Simulation summary

When LaThCo2Ni8 (P6/mmm) is calculated with PBEsol, the unit cell volume (Z = 1) is 162.4 Å³ and the volume per atom is 13.53 Å³. We ran r²SCAN on Sc2MnRh3 (P-3m1) and found that its unit cell volume (Z = 1) is 93.82 Å³ and its volume per atom is 15.64 Å³. We ran r2SCAN+U on CoCl2 (I-42d) and found that its unit cell volume (Z = 4) is 314.2 Å³. We ran PBE on SnGe2Si5 (R3m) and found that its unit cell volume (hexagonal axes) is 550.9 Å³ and its number of formula units Z is 3. We ran LDA on magnesium sulfide (R3m) and found that its unit cell volume (hexagonal axes, 18 atoms) is 393.7 Å³. When InAl2Sb3 (Cc) is calculated with r2SCAN+rVV10, the unit cell volume (Z = 4) is 739.7 Å³. We ran BLYP on Cs3Cu2I5 (Pnma) (remark: it relaxed far from the starting structure) and found that its unit cell volume is 2080 Å³, its number of formula units Z is 4 and its volume per atom is 52.00 Å³. When zinc-blende gallium phosphide (F-43m) is calculated with PBE, the unit cell volume (Z = 4) is 167.9 Å³. We ran PET-OMat-S (machine-learned potential) on delafossite silver aluminate (R-3m) and found that its unit cell volume (hexagonal axes) is 136.3 Å³ and its number of atoms in the cell is 12. We ran r²SCAN on Sc6SbS5 (C2/m) and found that its unit cell volume (Z = 2) is 455.0 Å³. We ran r²SCAN on Pb4HfTi3O12 (I4mm) and found that its unit cell volume (40 atoms) is 531.2 Å³. When Hf4CoAg (F-43m) is calculated with PBEsol, the unit cell volume is 1800 Å³ and the number of atoms in the cell is 96. When ScAl4Sb5 (I-4) is calculated with SevenNet-l3i5 (machine-learned potential), the unit cell volume (20 atoms) is 627.7 Å³ and the volume per atom is 31.38 Å³. When RbTaSI4 (C2) is calculated with r2SCAN+D3(BJ), the unit cell volume is 523.1 Å³ and the number of formula units Z is 2. We ran LDA on rock-salt sodium chloride (Fm-3m) and found that its unit cell volume is 164.0 Å³ and its number of atoms in the cell is 8. We ran MACE-MPA-0 (machine-learned potential) on MoWPt8 (P4/m) and found that its unit cell volume is 154.9 Å³ and its number of atoms in the cell is 10. We ran SevenNet-l3i5 (machine-learned potential) on cubic SrZrO3 (Pm-3m) and found that its unit cell volume is 73.95 Å³ and its number of atoms in the cell is 5. We ran PET-OMat-S (machine-learned potential) on face-centered cubic palladium and found that its unit cell volume (4 atoms) is 61.31 Å³ and its volume per atom is 15.33 Å³. We ran PET-MAD-S 1.6 (machine-learned potential) on InAlNSb (Cm) (remark: doubtful: it relaxed to a cell whose proportions differ from the given one's by over 8%) and found that its unit cell volume (8 atoms) is 155.5 Å³ and its volume per atom is 19.44 Å³. When rock-salt rubidium fluoride (Fm-3m) is calculated with PET-OMat-S (machine-learned potential), the unit cell volume is 189.2 Å³ and the number of atoms in the cell is 8. When magnesium iodate (P21) is calculated with r²SCAN, the unit cell volume is 268.7 Å³ and the number of formula units Z is 2. When NaHgAsO4 (Cmcm) is calculated with r²SCAN, the unit cell volume (Z = 4) is 386.1 Å³. When Zn2Hg3STe4 (Cm) is calculated with HSE06, the unit cell volume is 612.8 Å³, the number of atoms in the cell is 20 and the volume per atom is 30.64 Å³. We ran HSE06 on Hg4Cu4As3P (I4mm) and found that its unit cell volume is 437.4 Å³, its number of formula units Z is 2 and its volume per atom is 18.23 Å³.